First-principles data

WCoPt (Imm2) / PBEsol+DMFT / Sommerfeld coefficient γ: 7.371 mJ/(mol K²)
orthorhombic Mn3B4 (Immm, no. 71) / PBEsol+DMFT / Sommerfeld coefficient γ: 63.805 mJ/(mol K²)
monoclinic TiB3N4 (Pm, no. 6) / PBEsol+DMFT / Sommerfeld coefficient γ: 4.832 mJ/(mol K²)
cubic MgCoIrSn (F-43m, no. 216), ε_biax = +3% in the (110) plane / PBEsol+DMFT / Sommerfeld coefficient γ: 12.796 mJ/(mol K²)
tetragonal Ni2CrS4 (I-42m, no. 121) / PBEsol+DMFT / Sommerfeld coefficient γ: 17.584 mJ/(mol K²)
trigonal Zr2PdAuGa2 (P-3m1, no. 164), P-3m1 configuration, 25% heteroatomic pairs / PBEsol+DMFT / Sommerfeld coefficient γ: 8.154 mJ/(mol K²)
RuPt4Zn (P4/mmm) / PBEsol+DMFT / Sommerfeld coefficient γ: 13.476 mJ/(mol K²)
tetragonal Hf5CrCo4 (P4/mmm, no. 123) / PBEsol+DMFT / Sommerfeld coefficient γ: 65.46 mJ/(mol K²)